Computed values

| Formula | Functional | Work of separation [J/m²] | Shortest distance across [Å] | Interface dipole [eV] |
|---|---|---|---|---|
| rhombohedral Bi₂Te₂S(0001)/rhombohedral Sb₂Te₂Se(0001) junction | r2SCAN+rVV10 | 0.315 | 3.97 | 0.0308 |